Computed values

Formula & Space group & Functional & Remark & Result \\
\hline
AuBa₂Bi₂Pd & P-6m2 & r²SCAN+rVV10 & - & volume of the unit cell (Z = 1) 191.3 Å³ \\
cubic ZrO2 & Fm-3m & PBE & - & unit cell volume (12 atoms) 133.8 Å³; volume per atom 11.15 Å³ \\
In₄STe₅ & C2/m & r²SCAN & doubtful: this method may have relaxed the cell to another structure than the given one & unit-cell volume 628.2 Å³; number of formula units Z 2 \\
P₂Se₃ (diphosphorus triselenide) & P-3m1 & LDA & - & unit cell volume (Z = 1) 100.2 Å³; volume per atom 20.05 Å³ \\
Al₆LaRh₄ & P-6m2 & r²SCAN & - & volume of the conventional unit cell (Z = 1) 181.2 Å³ \\
WCrO6 & P4cc & SevenNet-l3i5 (machine-learned potential) & - & unit-cell volume (Z = 2) 220.7 Å³ \\
CrP₈Ta & C2 & AM05 & - & cell volume V (20 atoms) 315.6 Å³; volume per atom 15.78 Å³ \\
Mg₃Sb₄ScTi & P3m1 & r²SCAN+rVV10 & - & volume of the conventional unit cell 1552 Å³; number of atoms in the cell 63 \\